| crystal | space group | functional | bulk modulus B [GPa] |
|---|---|---|---|
| Y2AlTeSeBr3Cl2 | Pcc2, orthorhombic | DFT-r2SCAN | 10 |
| BaIr2Si2 | P2_1/c, monoclinic | DFT-r2SCAN | 129 |
| CdB6O10 | P2_13, cubic | DFT-r2SCAN | 97 |
| Y5Te | P4/mmm | DFT-r2SCAN | 48 |